Computed values

Within r2SCAN meta-GGA, HT-YbPdSb (remark: metallic, and in good metals electrons carry most of the heat) is found to have a bulk over shear modulus of 2.39, a longitudinal sound speed of 3.67 km/s, a transverse sound speed of 1.90 km/s, a mean sound speed of 2.13 km/s, a Debye temperature of 226 K and a minimum lattice thermal conductivity of 0.53 W/(m K).
hexagonal Y$_4$C$_2$SeS (P$\bar{6}$m2) was studied in r2SCAN meta-GGA, where its bulk over shear modulus equals 1.43, its longitudinal sound speed equals 6.34 km/s, its transverse sound speed equals 3.82 km/s, its mean sound speed equals 4.22 km/s, its Debye temperature equals 465 K and its minimum lattice thermal conductivity equals 1.1 W/(m K).
Within r2SCAN meta-GGA, orthorhombic CaMg$_4$Zn (Pmma) (remark: metallic, and in good metals electrons carry most of the heat) is found to have a bulk over shear modulus of 1.89, a longitudinal sound speed of 5.21 km/s, a transverse sound speed of 2.90 km/s, a mean sound speed of 3.23 km/s, a Debye temperature of 333 K and a minimum lattice thermal conductivity of 0.74 W/(m K).
orthorhombic LaMgZn$_{10}$ (Pmmm) was studied in r2SCAN meta-GGA (remark: metallic, and in good metals electrons carry most of the heat), where its bulk over shear modulus equals 1.88, its longitudinal sound speed equals 4.49 km/s, its transverse sound speed equals 2.50 km/s, its mean sound speed equals 2.79 km/s, its Debye temperature equals 323 K and its minimum lattice thermal conductivity equals 0.80 W/(m K).